Computed values

Q: What does DFT-r2SCAN give for Sr2Ag2Ge (C2/m)?
A: The cell volume V (Z = 4) is 573.4 Å³.

Q: What does vdW-DF3-opt2 give for AuAgTe4 (P2/c)?
A: The unit-cell volume (Z = 2) is 335.8 Å³.

Q: What does DFT-r2SCAN give for Cs2LiLaBi2 (P3m1)?
A: The cell volume is 307.6 Å³, the number of formula units Z is 1 and the volume per atom is 51.27 Å³.

Task: estimate the MS-PBEl result for InGa3NAs3 (Pm).
Answer: cell volume V 168.7 Å³ and number of atoms in the cell 8

Task: estimate the revPBE result for Sn (P63/mmc).
Answer: unit cell volume 298.9 Å³, number of atoms in the cell 8 and volume per atom 37.37 Å³

Task: estimate the DFT-r2SCAN result for Cs2MgSe2 (Ibam).
Answer: unit-cell volume 751.4 Å³, number of atoms in the cell 20 and volume per atom 37.57 Å³

Task: estimate the DFT-PBEsol result for Ta2W2C3Si (C2/m).
Answer: unit cell volume (Z = 2) 193.9 Å³ and volume per atom 12.12 Å³

Task: estimate the DFT (LDA) result for SnGeSe2 (Pmc21).
Answer: volume of the unit cell 189.9 Å³ and number of formula units Z 2

Task: estimate the DFT-r2SCAN result for the Nb-Pt-Ga compound Nb6PtGa (Pm-3).
Answer: unit cell volume (8 atoms) 138.0 Å³

Q: What does r2SCAN+rVV10 give for BiSb3O6 (R-3m)?
A: The unit cell volume (hexagonal axes) is 1022 Å³ and the number of atoms in the cell is 60.

Task: estimate the DFT-PBEsol result for NbWMo5 (Fmm2).
Answer: unit-cell volume (Z = 4) 437.5 Å³

Task: estimate the DFT-PBE result for the Au-Cu-Sn compound AuCuSn8 (C222).
Answer: unit-cell volume 509.5 Å³ and number of atoms in the cell 20

Task: estimate the DFT-r2SCAN result for Ga6N2Sb3As (P1).
Answer: volume of the unit cell (12 atoms) 251.2 Å³

Task: estimate the MACE-MPA-0 (machine-learned potential) result for the sodium lithium nickel oxide NaLiNiO2 (P3m1).
Answer: cell volume V (Z = 1) 55.53 Å³ and volume per atom 11.11 Å³

Task: estimate the DFT-r2SCAN result for RbTi2F9 (C2/c).
Answer: conventional cell volume 767.5 Å³, number of atoms in the cell 48 and volume per atom 15.99 Å³

Task: estimate the PET-OMat-S (machine-learned potential) result for MgCuAgI4 (Ama2).
Answer: cell volume 1020 Å³ and number of formula units Z 4

Task: estimate the DFT-PBEsol result for SnSi3 (Cmcm).
Answer: volume of the conventional unit cell (16 atoms) 372.1 Å³

Task: estimate the r2SCAN+rVV10 result for the magnesium manganese telluride MgMn2Te3 (Cmc21).
Answer: cell volume 763.7 Å³ and number of atoms in the cell 24

Task: estimate the MACE-MPA-0 (machine-learned potential) result for KSbSTe (P21/m).
Answer: conventional cell volume (8 atoms) 256.8 Å³

Q: What does DFT-PBEsol give for the Ti-V compound Ti4V (I4/m)?
A: The cell volume V (10 atoms) is 158.1 Å³ and the volume per atom is 15.81 Å³.

Q: What does PW91 give for the magnesium phosphide Mg3P2 (Pn-3m)?
A: The unit cell volume is 225.3 Å³ and the number of atoms in the cell is 10.

Q: What does PET-OMat-S (machine-learned potential) give for Ti3PtCo2 (P4/mmm)?
A: The conventional cell volume (6 atoms) is 83.66 Å³.

Q: What does MACE-MPA-0+D3(BJ) (machine-learned potential) give for SnGeO4 (Cmmm)?
A: The cell volume V is 131.4 Å³ and the number of formula units Z is 2.

Task: estimate the PBE+U result for the gadolinium cobalt silicide GdCo9Si4 (I4/mcm).
Answer: unit cell volume (Z = 4) 680.4 Å³ and volume per atom 12.15 Å³